Simulation summary

trigonal CScSeY in P-3m1, #164 by GGA-PBEsol -> energy of formation -1.20 eV per atom
hexagonal AlAuNiPd3 in P-6m2, #187 by HSE (remark: doubtful: it includes the strain energy of another functional's geometry) -> energy of formation -0.34 eV per atom